half-Heusler LiMgSb (F-43m) by DFT (r2SCAN) -> volume of the conventional unit cell 291.7 Å³, number of atoms in the cell 12
rhombohedral intermetallic Hf3Co8Au (R3m) by MACE-MPA-0 (machine-learned potential) -> volume of the conventional unit cell (hexagonal axes) 484.3 Å³, number of formula units Z 3
orthorhombic intermetallic NbW3Mo (Fmm2) by DFT (r2SCAN) -> volume of the conventional unit cell (20 atoms) 324.0 Å³
tetragonal ordered W0.5Mo0.5Pd2 (P4/mmm) by DFT (r2SCAN) -> volume of the conventional unit cell 89.91 Å³, number of atoms in the cell 6
NbMoS4 (Pm) by HSE06+D3(BJ) -> volume of the conventional unit cell 102.7 Å³, number of formula units Z 1, volume per atom 17.12 Å³
monoclinic hafnium telluride Hf3Te5 (C2/m) by r2SCAN+rVV10 -> volume of the conventional unit cell 3681 Å³, number of atoms in the cell 128
orthorhombic barium zinc oxide BaZn2O3 (Immm) by SevenNet-l3i5 (machine-learned potential) -> volume of the conventional unit cell 167.4 Å³, number of atoms in the cell 12
cubic strontium magnesium iridium oxide Sr2MgIrO6 (Fm-3m) by PET-OMat-S (machine-learned potential) (remark: not the ground state) -> volume of the conventional unit cell 506.5 Å³, number of atoms in the cell 40
monoclinic Rb2TiBr4I2 (C2/m) by DFT (r2SCAN) -> volume of the conventional unit cell 650.8 Å³, number of formula units Z 2
FeOCl-type zirconium nitride chloride by r2SCAN+rVV10 -> volume of the conventional unit cell 117.9 Å³, number of atoms in the cell 6
orthorhombic strontium hafnium copper germanide SrHfCu8Ge2 (Cmmm) by DFT-PBEsol -> volume of the conventional unit cell 350.3 Å³, number of formula units Z 2
orthorhombic PbO2 (lead dioxide) (Pnma) by DFT (r2SCAN) -> volume of the conventional unit cell 160.0 Å³, number of atoms in the cell 12